formula  symmetry  method  remark  result
Mg2GeS4  No. 121  DFT-r2SCAN  -  constant-volume heat capacity at 50 K 37.1 J/(mol K); constant-volume heat capacity at 100 K 80.5 J/(mol K); constant-volume heat capacity at 200 K 133.0 J/(mol K); constant-volume heat capacity at 298 K 152.6 J/(mol K); constant-volume heat capacity at 600 K 168.7 J/(mol K); constant-volume heat capacity at 1000 K 172.2 J/(mol K)
amorphous Ge18P7Te75  -  r²SCAN+rVV10  a learned potential made the glass  S_vib(300 K) 5.70 k_B per atom; ZPE 20.9 meV per atom